Calculated properties

crystal  symmetry  theory  result
MgAu₂In intermetallic  P2/m  r²SCAN  number of electrons in occupied 5d states per Au atom 9.7; normalized first moment of the occupied Au 5d projected density of states about EF -5.01 eV; number of electrons in occupied 5s states per In atom 1.4; normalized first moment of the occupied In 5s projected density of states about EF -5.53 eV; number of electrons in occupied 5p states per In atom 2.4; normalized first moment of the occupied In 5p projected density of states about EF -3.95 eV
Hf₃ZrPd₁₂ intermetallic  P4/mmm  r²SCAN  number of electrons in occupied 5d states per Hf atom 2.7; normalized first moment of the occupied Hf 5d projected density of states about EF -4.36 eV; number of electrons in occupied 4d states per Zr atom 2.8; normalized first moment of the occupied Zr 4d projected density of states about EF -4.23 eV; number of electrons in occupied 4d states per Pd atom 9.2; normalized first moment of the occupied Pd 4d projected density of states about EF -4.36 eV